Calculated properties

1. B-Ta2O5 (C2/c): PET-OMat-S+D3(BJ) (machine-learned potential) volume of the unit cell 338.6 Å³, number of atoms in the cell 28
2. SnZnO2 (#166): DFT (LDA) volume of the unit cell (hexagonal axes, Z = 3) 147.0 Å³
3. Li4Fe3CrO8 (#21): r²SCAN+U volume of the unit cell (Z = 2) 283.2 Å³
4. Ca4PdPt3In2 (P1): DFT-PBEsol volume of the unit cell 221.5 Å³, number of atoms in the cell 10
5. Y4InAl2N7 (#160): DFT-PBEsol volume of the unit cell (hexagonal axes, 42 atoms) 518.3 Å³
6. Zn2SSe (#115): DFT (r2SCAN) volume of the unit cell 84.42 Å³, number of formula units Z 1, volume per atom 21.11 Å³
7. silicon-III: MACE-MPA-0 (machine-learned potential) volume of the unit cell 294.4 Å³, number of atoms in the cell 16
8. FeNi15Cu4 (P21/m): DFT (r2SCAN) volume of the unit cell (80 atoms) 860.8 Å³
9. Lu6WO12 (#148): DFT (r2SCAN) volume of the unit cell (hexagonal axes) 734.2 Å³, number of formula units Z 3
10. La6AgAuO12 (#12): DFT (r2SCAN) volume of the unit cell (Z = 2) 619.2 Å³
11. Nb2InSn3 (#43): PET-MAD-S 1.6 (machine-learned potential) volume of the unit cell 1096 Å³, number of atoms in the cell 48
12. InAlB2N4 (#156): DFT-PBEsol volume of the unit cell 73.87 Å³, number of formula units Z 1, volume per atom 9.234 Å³